Task: estimate the r2SCAN with HSE06 band edges result for O on P's site in CdSiAsP (space group I212121) (in the growth that favours it most) (remark: further charges may be stable).
Answer: formation energy with Fermi level in mid gap 2.03 eV

Q: What does r2SCAN give for tetragonal MgRhIn (space group P4₂/mmc, tetragonal)?
A: The reflectance (450 nm) is 36 %, the reflectance (550 nm) is 45 %, the reflectance (633 nm) is 56 % and the reflectance (650 nm) is 58 %.

Q: What does r2SCAN give for orthorhombic YSn₂ (space group Cmcm, orthorhombic)?
A: The electron phonon coupling lambda is 0.43, the three lowest branches share of lambda is 24 %, the superconducting temperature is 0.34 K, the superconducting temperature anisotropic is 0.37 K, the superconducting temperature by McMillan's formula is 0.39 K and the superconducting temperature by Allen and Dynes formula is 0.40 K.

Q: What does r2SCAN give for tetragonal Pd₂RhSn (space group P4/mmm, tetragonal)?
A: The interband ε2 (3 eV) is 17 and the interband ε2 (5 eV) is 5.8.

Task: estimate the HSE06 result for monoclinic Hg₈Cd₇PdO₁₆ (space group C2/m, monoclinic) (treated as non-magnetic).
Answer: computed least direct gap 2.00 eV and density 8.85 g/cm³

Q: What does r2SCAN give for tetragonal La₂TiPd₃Sb₄ (space group P4̄m2, tetragonal)?
A: The electrons per atom (filled shells, La 5d) is 2.1, the band centre from the Fermi level (filled shells, La 5d) is -2.59 eV, the electrons per atom (filled shells, La 4f) is 0.2, the band centre from the Fermi level (filled shells, La 4f) is -1.78 eV, the electrons per atom (filled shells, Ti 3d) is 2.9 and the band centre from the Fermi level (filled shells, Ti 3d) is -1.51 eV.

Task: estimate the r2SCAN result for monoclinic BaCuZnF₇ (space group P2₁/c, monoclinic).
Answer: electron mass (along a) 8.4 m_e

Task: estimate the r2SCAN+U result for monoclinic SrMn₄O₈ (space group C2/m, monoclinic) (300 K).
Answer: median speed (heat carriers along the worst direction) 2.6 km/s and median lifetime (heat carriers along the worst direction) 16 ps

Task: estimate the r2SCAN+rVV10 result for the cubic CoSi (110)/cubic GaP (110) interface.
Answer: shortest distance across 2.19 Å and interface dipole 0.43 eV

Task: estimate the r2SCAN+U result for Ca2BiMnO6 (space group Cmc21) (at 600 K).
Answer: lattice thermal conductivity within one 100 nm grain (a) 1.0 W/(m K), lattice thermal conductivity within one 100 nm grain (b) 0.69 W/(m K) and lattice thermal conductivity within one 100 nm grain (c) 1.6 W/(m K)

Q: What does LDA give for tetragonal BeSnGe₂P₄ (space group I4̄, tetragonal) (remark: doubtful: it includes the strain energy of another functional's geometry)?
A: The formation energy is 0.0 eV/atom.

Q: What does r2SCAN+rVV10 give for Li2IrSi3 (space group P63/mmc)?
A: The bulk modulus is 125 GPa.

Task: estimate the r2SCAN result for cubic cuprous nitride.
Answer: energy above hull 242 meV/atom, cohesive energy 3.88 eV/atom and density 6.26 g/cm³
In experiments on it, the density is 5.84 g/cm³ (D0_9).

Task: estimate the r2SCAN+rVV10 result for orthorhombic RaLaCuS₃ (space group Cmcm, orthorhombic).
Answer: energy above hull 0.0 meV/atom, cohesive energy 5.17 eV/atom, density 5.66 g/cm³ and formation energy with spin-orbit coupling -1.958 eV/atom

Q: What does PBEsol give for tetragonal ZrNi₈ (space group I4/mmm, tetragonal)?
A: The magnetic moment is 0.2 μB/atom.

Task: estimate the r2SCAN result for tetragonal Ti₆IrCu (space group I4/mmm, tetragonal).
Answer: field gradient Vzz (Cu) -3.71 ×10²¹ V/m², field gradient's asymmetry (Cu) 0.00, quadrupole coupling size (Cu) 19.7 MHz and highest NQR line (Cu) 9.87 MHz

Q: What does r2SCAN give for the (010) surface of ScNi3Zn9 (space group C2/m) (no spin)?
A: The surface energy is 1.5 J/m2.

Q: What does r2SCAN give for Ti3PbB (space group Pm-3m) (remark: the magnetic order is undecided)?
A: The magnetic moment is 0.0 μB/atom.

Task: estimate the HSE06 result for Zn2GeAs3 (space group Cm).
Answer: computed band gap 0.0 eV

Q: What does r2SCAN give for Zr on InAs(001)?
A: The interface energy is -1.51 J/m².

Task: estimate the r2SCAN+rVV10 result for the cubic CoAl (100)/half-Heusler YNiSb (100) interface (remark: this method failed a lab check: work of separation).
Answer: work of separation 3.54 J/m²

Q: What does r2SCAN give for tetragonal RhGaAl (space group I4mm, tetragonal)?
A: The resistivity times mean free path along worst axis is 16.5 ×10⁻¹⁶ Ω m².

Q: What does r2SCAN+rVV10 give for Mn2Cl2BrI (space group R3m) (+0.5% uniaxial strain along [0001])?
A: The hole mass (harmonic mean over directions) is 0.643 m_e, the largest spin moment on one atom is 4.536 μB, the energy relative to the unstrained cell is 0.020 meV/atom and the uniaxial stress, positive in tension is 0.112 GPa.

Q: What does r2SCAN+rVV10 give for orthorhombic K₂LaCl₅ (space group Pnma, orthorhombic)?
A: The rms displacement along one axis at 298 K (K) is 0.153 Å, the rms displacement along one axis at 298 K (La) is 0.115 Å and the rms displacement along one axis at 298 K (Cl) is 0.142 Å.